{"formula": "CrMnPtZn", "sg": "F-43m", "xc": "r2SCAN", "convex hull distance ΔE_hull [meV/atom]": 34, "E_coh [eV per atom]": 3.87, "total DOS at the Fermi energy [per eV per atom]": 0.49, "bare Sommerfeld coefficient [mJ/(mol K²)]": 4.60, "mass density [g/cm^3]": 10.72, "energy of formation including the spin-orbit interaction [eV per atom]": -0.394}